We ran r2SCAN+rVV10 on C9H10ClNO2 (P-1) and found that its elastic constant C45 is 0.5 GPa, its elastic constant C46 is 0.3 GPa and its elastic constant C56 is 2.7 GPa.

When NaCaGeO3(OH) (P21) is calculated with r2SCAN, the elastic constant C46 is 1.5 GPa.

When Sc4RhPt5 (C2/m) is calculated with r2SCAN, the elastic constant C44 is 45.9 GPa, the elastic constant C55 is 56.0 GPa, the elastic constant C66 is 58.6 GPa, the elastic constant C15 is 15.3 GPa, the elastic constant C25 is 19.8 GPa and the elastic constant C35 is -23.3 GPa.

We ran r2SCAN+rVV10 and HSE06 on Na6MnTe4 (P63mc) and found that its elastic constant C11 is 38.4 GPa, its elastic constant C12 is 21.7 GPa, its elastic constant C13 is 14.9 GPa, its elastic constant C33 is 27.8 GPa and its elastic constant C44 is 8.3 GPa.